Simulation summary

1. HgGd₂O₄ [P3̄m1]: r2SCAN meta-GGA Debye mean of the sound speeds 1.39 km/s, highest sound speed in any direction 5.35 km/s, lowest sound speed in any direction 0.57 km/s, acoustic impedance of a polycrystal 34.1 MRayl, least lattice thermal conductivity at 300 K by Cahill's model 0.57 W/(m K)